We ran r2SCAN+U on Fr2LiCeI6 (Fm-3m) and found that its atomic volume is 45.8 Å3/atom. When half-Heusler YPdBi (F-43m) is calculated with HSE06 with spin–orbit coupling, the intrinsic Seebeck coefficient at 300 K is 50 μV/K, the intrinsic Seebeck coefficient at 600 K is 0 μV/K and the intrinsic Seebeck coefficient at 900 K is -17 μV/K. We ran HSE06 on Ir on In's site in amorphous InGaZnO4 (mean over sites) (remark: this method missed its lab check; a learned potential made the glass) and found that its vertical (Franck–Condon) -1 → 0 transition level above the VBM is 1.96 eV, its vertical charge transition level below the CBM, charge -1 to 0 is 0.70 eV, its vertical (Franck–Condon) -2 → -1 transition level above the VBM is 2.42 eV and its vertical charge transition level below the CBM, charge -2 to -1 is 0.25 eV. When Li2 S1 (Pnma) (calculated at 300 K) is calculated with r²SCAN, the median phonon MFP for thermal transport is 5.0 nm, the median velocity of the phonons responsible for heat conduction is 3.8 km/s and the median lifetime of heat-carrying phonons is 1.3 ps.